DFT results

According to r2SCAN, In2GaAs3 in P3m1, trigonal has a volume of the conventional unit cell (6 atoms) of 159.6 Å³.
According to r2SCAN, YCo6P4 in P-6m2, hexagonal has a volume of the conventional unit cell (11 atoms) of 128.9 Å³.
According to r2SCAN, PtPdTe4 in P-3m1, trigonal has a volume of the conventional unit cell (6 atoms) of 152.8 Å³.
According to BLYP, LaNiBN in P4/nmm has a volume of the conventional unit cell of 110.4 Å³ and a number of atoms in the cell of 8.
According to PBE+D3(BJ), TiTe2 in C2/m, monoclinic has a volume of the conventional unit cell (6 atoms) of 150.7 Å³.
At the r2SCAN level, Mo2Ni3P in P63/mmc, hexagonal shows a volume of the conventional unit cell of 141.8 Å³ and a number of formula units Z of 2.
At the revPBE level, hcp Ag shows a volume of the conventional unit cell (2 atoms) of 36.50 Å³.
At the HSEsol level, CdB2Te4 in I-4, tetragonal shows a volume of the conventional unit cell (14 atoms) of 351.3 Å³.
At the MS0 level, NbAuAl2 in P4/mmm, tetragonal shows a volume of the conventional unit cell (4 atoms) of 64.41 Å³ and a volume per atom of 16.10 Å³.
According to r2SCAN, RbCdIn6 in P4/mmm, tetragonal has a volume of the conventional unit cell (Z = 1) of 238.5 Å³.
According to PBEsol, SrMgSn in Pnma, orthorhombic has a volume of the conventional unit cell of 344.9 Å³ and a number of formula units Z of 4.
At the r2SCAN level, Mg2Al2O5 in P-1, triclinic shows a volume of the conventional unit cell (Z = 4) of 340.6 Å³.
According to r2SCAN, RuRhGa2 in P4/mmm, tetragonal has a volume of the conventional unit cell (4 atoms) of 53.80 Å³.
At the r2SCAN level, LaCu2GaSn in P4/nmm, tetragonal shows a volume of the conventional unit cell of 198.4 Å³, a number of formula units Z of 2 and a volume per atom of 19.84 Å³.
According to r2SCAN, TlGa(SeO4)2 in P321, trigonal has a volume of the conventional unit cell of 186.1 Å³, a number of formula units Z of 1 and a volume per atom of 15.51 Å³.
At the PBEsol level, LiAgAl2Te4 in I-4, tetragonal shows a volume of the conventional unit cell (Z = 2) of 473.2 Å³.
According to HSE06+D3(BJ), PtZr3SSe7 in P3m1 has a volume of the conventional unit cell (Z = 1) of 270.3 Å³ and a volume per atom of 22.52 Å³.
According to SCAN, InGaAsSb in P4/mmm, tetragonal has a volume of the conventional unit cell of 92.91 Å³ and a number of atoms in the cell of 4.
According to r2SCAN, Sc3IF8 in Amm2, orthorhombic has a volume of the conventional unit cell of 469.9 Å³, a number of atoms in the cell of 24 and a volume per atom of 19.58 Å³.
According to SevenNet-l3i5 (machine-learned potential), YScGaN3 in Imm2, orthorhombic has a volume of the conventional unit cell of 146.3 Å³ and a number of atoms in the cell of 12.
At the r2SCAN level, bct Si in I4/mmm, tetragonal shows a volume of the conventional unit cell (8 atoms) of 169.8 Å³.
According to r2SCAN, InAl3P2As2 in P-4m2 has a volume of the conventional unit cell of 182.8 Å³ and a number of formula units Z of 1.
At the r2SCAN level, GdPdCu4 in F-43m, cubic shows a volume of the conventional unit cell of 348.7 Å³, a number of atoms in the cell of 24 and a volume per atom of 14.53 Å³.
At the r2SCAN level, Rb2NiCl5 in I4mm, tetragonal shows a volume of the conventional unit cell (16 atoms) of 472.8 Å³.
According to r2SCAN, In3AlAs3P in R3m has a volume of the conventional unit cell (hexagonal axes, 24 atoms) of 631.9 Å³.
At the HSE06 level, Zn2O(TeO3) in P213, cubic shows a volume of the conventional unit cell of 772.2 Å³, a number of atoms in the cell of 56 and a volume per atom of 13.79 Å³.
At the r2SCAN level, YTi2O5F in P21/m shows a volume of the conventional unit cell of 223.6 Å³ and a number of atoms in the cell of 18.
At the WC level, Ag6CdGa in P4/mmm, tetragonal shows a volume of the conventional unit cell of 135.3 Å³, a number of formula units Z of 1 and a volume per atom of 16.91 Å³.
According to r2SCAN+rVV10, SrSn3Te4 in Pm-3m, cubic has a volume of the conventional unit cell of 266.1 Å³ and a number of formula units Z of 1.
According to r2SCAN, Ta3Zn2N2 in P63/mmc has a volume of the conventional unit cell of 183.7 Å³ and a number of formula units Z of 2.
At the r2SCAN level, CoNiCu4Al4 in Cm, monoclinic shows a volume of the conventional unit cell of 258.9 Å³, a number of formula units Z of 2 and a volume per atom of 12.95 Å³.
At the PBEsol level, Au5Sn in R32 shows a volume of the conventional unit cell (hexagonal axes) of 321.6 Å³ and a number of atoms in the cell of 18.